Computed values

| crystal | symmetry | functional | result |
|---|---|---|---|
| CuS2Cl | P21/c | r2SCAN+rVV10 | closest S–S contact distance 1.95 Å; nearest-neighbour Cu–S distance 2.22 Å; nearest-neighbour Cu–Cl distance 2.27 Å |
| Sc2Ni8P | Amm2 | r²SCAN | nearest-neighbour Ni–P distance 2.06 Å; closest Ni–Ni contact distance 2.34 Å; nearest-neighbour Sc–Ni distance 2.67 Å |
| CmB3O6 | No. 15 | r²SCAN | nearest-neighbour B–O distance 1.33 Å; shortest Cm–O bond length 2.36 Å |
| Th2H2TeS2 | No. 166 | r2SCAN+rVV10 | nearest-neighbour Th–H distance 2.37 Å; nearest-neighbour Th–S distance 2.77 Å; nearest-neighbour H–Te distance 3.15 Å |
| Co2Ac3LiO9 | No. 164 | r2SCAN+U | nearest-neighbour Co–O distance 1.82 Å; nearest-neighbour Li–O distance 2.05 Å; nearest-neighbour Ac–O distance 2.74 Å |
| PtNi2Y6 | No. 71 | r²SCAN | closest Ni–Ni contact distance 2.24 Å; nearest-neighbour Y–Ni distance 2.71 Å; nearest-neighbour Y–Pt distance 2.97 Å |
| Sc2Sn3 | Fdd2 | r²SCAN | nearest-neighbour Sc–Sn distance 2.97 Å |
| Zn2Sr2As3 | No. 12 | r²SCAN | closest As–As contact distance 2.50 Å; nearest-neighbour Zn–As distance 2.53 Å; nearest-neighbour Sr–As distance 3.09 Å |
| Sr3Cu3Ga | C2/m | r²SCAN | nearest-neighbour Cu–Ga distance 2.46 Å; closest Cu–Cu contact distance 2.49 Å; nearest-neighbour Sr–Cu distance 3.02 Å |
| NpGa2SrBr8 | No. 10 | r2SCAN+rVV10 | nearest-neighbour Np–Br distance 2.71 Å; nearest-neighbour Ga–Br distance 2.85 Å; nearest-neighbour Sr–Br distance 3.01 Å |
| Ni2TiMg3 | No. 227 | r²SCAN | nearest-neighbour Ti–Ni distance 2.48 Å; nearest-neighbour Mg–Ni distance 2.80 Å |
| ZrAg3RbSe4 | No. 215 | r2SCAN+rVV10 | nearest-neighbour Zr–Se distance 2.52 Å; nearest-neighbour Ag–Se distance 2.74 Å; nearest-neighbour Rb–Se distance 3.13 Å |
| Sc2HoTl3Te6 | No. 12 | r2SCAN+rVV10 | nearest-neighbour Sc–Te distance 2.95 Å; nearest-neighbour Ho–Te distance 3.04 Å; nearest-neighbour Tl–Te distance 3.37 Å |
| TlCaTiCl6 | C2/c | r2SCAN+U+rVV10 | nearest-neighbour Ti–Cl distance 2.43 Å; nearest-neighbour Ca–Cl distance 2.71 Å; nearest-neighbour Tl–Cl distance 3.14 Å |
| niobium dioxide (NbO2) | No. 141 | r²SCAN | nearest-neighbour Nb–O distance 2.01 Å |
| Mn3LiCl8 | No. 12 | r2SCAN+U+rVV10 | nearest-neighbour Mn–Cl distance 2.36 Å; nearest-neighbour Li–Cl distance 2.53 Å |
| IrNi2Co | No. 25 | r²SCAN | closest Ni–Ni contact distance 2.49 Å; nearest-neighbour Co–Ni distance 2.51 Å; nearest-neighbour Co–Ir distance 2.53 Å |
| Np2TlBr8 | No. 2 | r2SCAN+U | nearest-neighbour Np–Br distance 2.86 Å; nearest-neighbour Tl–Br distance 3.38 Å |
| AlPt7Sr2As3 | No. 119 | r²SCAN | nearest-neighbour Pt–As distance 2.44 Å; nearest-neighbour Pt–Al distance 2.74 Å; closest Pt–Pt contact distance 2.74 Å; nearest-neighbour Sr–Pt distance 3.15 Å |
| Cs3Li2PuCl9 | P-3m1 | r2SCAN+U | nearest-neighbour Li–Cl distance 2.33 Å; nearest-neighbour Pu–Cl distance 2.60 Å; nearest-neighbour Cs–Cl distance 3.58 Å |
| Sm2B4O9 | No. 2 | r²SCAN | nearest-neighbour B–O distance 1.36 Å; nearest-neighbour Sm–O distance 2.31 Å |
| BiInNi2Zr2 | No. 122 | r²SCAN | nearest-neighbour Zr–Ni distance 2.64 Å; nearest-neighbour Ni–Bi distance 2.67 Å; nearest-neighbour Ni–In distance 2.68 Å |
| GaCo5Mg2Si2 | No. 127 | r²SCAN | nearest-neighbour Co–Si distance 2.23 Å; nearest-neighbour Co–Ga distance 2.47 Å; nearest-neighbour Mg–Si distance 2.60 Å |
| V2CrNa2Se6 | No. 12 | r²SCAN | nearest-neighbour Cr–Se distance 2.51 Å; nearest-neighbour V–Se distance 2.51 Å; nearest-neighbour Na–Se distance 2.93 Å |